Simulation summary

| crystal | space group | case | method | remark | result |
|---|---|---|---|---|---|
| rhombohedral SrLa2Pt | R-3m, no. 166 | - | r²SCAN | - | E_hull 87 meV/atom; E_coh per atom 4.44 eV atom⁻¹; DOS(E_F) 1.14 per eV per atom; γ_band 10.76 mJ/(mol K²); volumetric mass density 5.68 g/cc; energy of formation including the spin-orbit interaction -0.590 eV atom⁻¹ |
| orthorhombic CaMgGe | Pnma, no. 62 | - | r²SCAN | - | phonon entropy S_ph(50 K) 6.9 J/(mol K); phonon entropy S_ph(100 K) 29.1 J/(mol K); phonon entropy S_ph(200 K) 68.7 J/(mol K); phonon entropy S_ph(298 K) 95.7 J/(mol K); phonon entropy S_ph(600 K) 146.4 J/(mol K); phonon entropy S_ph(1000 K) 184.2 J/(mol K) |
| tetragonal TiNi9Sb2 | P4/mmm, no. 123 | - | r²SCAN | - | E_hull 31 meV/atom; E_coh per atom 4.51 eV atom⁻¹; DOS(E_F) 0.70 per eV per atom; γ_band 19.9 mJ/(mol K²); volumetric mass density 9.31 g/cc; energy of formation including the spin-orbit interaction -0.207 eV atom⁻¹ |
| orthorhombic Mn3Zn11 | Immm, no. 71 | - | r²SCAN | - | E_hull 56 meV/atom; E_coh per atom 1.88 eV atom⁻¹; DOS(E_F) 0.30 per eV per atom; γ_band 10.1 mJ/(mol K²); volumetric mass density 7.15 g/cc |
| MgFe6Ge4 | - | slab model of the (0001) surface, roughly 13 angstroms thick, using the ordered phase's crystallographic axes, outermost germanium atoms replaced by tin | PBEsol+DMFT | - | Sommerfeld coefficient γ 224.9 mJ/(mol K²) |
| monoclinic BaMnP2O7 | P21/c, no. 14 | - | r²SCAN+U | - | constant-volume heat capacity at 50 K 41 J/(mol K); constant-volume heat capacity at 100 K 89 J/(mol K); constant-volume heat capacity at 200 K 148 J/(mol K); constant-volume heat capacity at 298 K 186 J/(mol K); constant-volume heat capacity at 600 K 239 J/(mol K); constant-volume heat capacity at 1000 K 260 J/(mol K) |
| Ta3Nb3Sn2 | Pmm2 | - | r²SCAN | - | E_hull 2 meV/atom; E_coh per atom 6.37 eV atom⁻¹; DOS(E_F) 1.13 per eV per atom; γ_band 21.36 mJ/(mol K²); volumetric mass density 11.82 g/cc; energy of formation including the spin-orbit interaction -0.162 eV atom⁻¹ |
| SmRhSn | P-62m | - | r²SCAN | - | 300 K volume 21.90 Å³ per atom; crystal density (300 K) 9.40 g/cc; static bulk modulus 113 GPa; bulk modulus of elasticity at 0 K 110 GPa; bulk modulus of elasticity at 300 K 102 GPa; Cp at 300 K 75.9 J/(mol K) |
| a-Sn0.8In0.2O1.9 | - | - | r²SCAN+rVV10 | a learned potential made the glass | vibrational entropy S_vib at 300 K 2.43 k_B per atom; zero-point energy (ZPE) 67.2 meV/atom |
| ZrCr2Al4 | I4/mmm | - | r²SCAN | - | E_hull 68 meV/atom; E_coh per atom 4.19 eV atom⁻¹; DOS(E_F) 0.16 per eV per atom; γ_band 2.66 mJ/(mol K²); volumetric mass density 4.53 g/cc |
| hexagonal GdCuAl | P-62m, no. 189 | - | r²SCAN | - | E_hull 0.0 meV/atom; E_coh per atom 4.28 eV atom⁻¹; DOS(E_F) 0.51 per eV per atom; γ_band 3.60 mJ/(mol K²); volumetric mass density 7.11 g/cc |
| tetragonal AgCoPd2As2 | P-4m2, no. 115 | - | PBEsol+DMFT | - | Sommerfeld coefficient γ 19.284 mJ/(mol K²) |
| tetragonal TmScRh2Te2 | I-42d, no. 122 | - | r²SCAN+rVV10, harmonic, at constant volume | - | r2SCAN harmonic phonon heat capacity at 298 K 142.8 J/(mol K) |
| a-In0.17Ag0.05As0.21Se0.57 | - | - | r²SCAN+rVV10 | a learned potential made the glass | vibrational entropy S_vib at 300 K 5.14 k_B per atom; zero-point energy (ZPE) 24.2 meV/atom |
| rhombohedral PbNiF6 | R-3, no. 148 | - | r²SCAN+U, quasi-harmonic to first order, at constant pressure, with the electrons' part, if any | - | isobaric heat capacity Cp at 300 K from r2SCAN with a Hubbard U correction 172.8 J/(mol K) |
| Mg2Nb3O8 | C2/m | - | PBEsol+DMFT | - | Sommerfeld coefficient γ 15.86 mJ/(mol K²) |
| Sr2YRuO6 | P21/c | - | r²SCAN | - | constant-volume heat capacity at 50 K 38 J/(mol K); constant-volume heat capacity at 100 K 96 J/(mol K); constant-volume heat capacity at 200 K 168 J/(mol K); constant-volume heat capacity at 298 K 203 J/(mol K); constant-volume heat capacity at 600 K 235 J/(mol K); constant-volume heat capacity at 1000 K 244 J/(mol K) |
| CoNi6Rh | P4/mmm | - | r²SCAN | - | E_hull 18 meV/atom; E_coh per atom 4.75 eV atom⁻¹; DOS(E_F) 0.99 per eV per atom; γ_band 18.72 mJ/(mol K²); volumetric mass density 9.63 g/cc |
| tetragonal RhNiSb | P4/nmm, no. 129 | - | PBEsol+DMFT | - | Sommerfeld coefficient γ 1.221 mJ/(mol K²) |
| CoIr3 | Pmmm | - | r²SCAN | - | E_hull 26 meV/atom; E_coh per atom 6.50 eV atom⁻¹; DOS(E_F) 0.82 per eV per atom; γ_band 7.76 mJ/(mol K²); volumetric mass density 19.56 g/cc; energy of formation including the spin-orbit interaction 0.019 eV atom⁻¹ |
| tetragonal Nb3Se2 | I4/mmm, no. 139 | - | PBEsol+DMFT | - | Sommerfeld coefficient γ 4.540 mJ/(mol K²) |
| trigonal BiCoSeO6 | P-31c, no. 163 | - | r²SCAN+U | - | phonon entropy S_ph(50 K) 12.6 J/(mol K); phonon entropy S_ph(100 K) 41.4 J/(mol K); phonon entropy S_ph(200 K) 101.7 J/(mol K); phonon entropy S_ph(298 K) 158.4 J/(mol K); phonon entropy S_ph(600 K) 288.9 J/(mol K); phonon entropy S_ph(1000 K) 396.9 J/(mol K) |
| tetragonal Sc2RuIn | P4/mmm, no. 123 | under 1.5 GPa pressure | PBEsol+DMFT | - | Sommerfeld coefficient γ 3.160 mJ/(mol K²) |
| Zn2GeSe4 | I-42m | - | r²SCAN | - | constant-volume heat capacity at 50 K 59.5 J/(mol K); constant-volume heat capacity at 100 K 114.8 J/(mol K); constant-volume heat capacity at 200 K 154.7 J/(mol K); constant-volume heat capacity at 298 K 165.2 J/(mol K); constant-volume heat capacity at 600 K 172.2 J/(mol K); constant-volume heat capacity at 1000 K 173.6 J/(mol K) |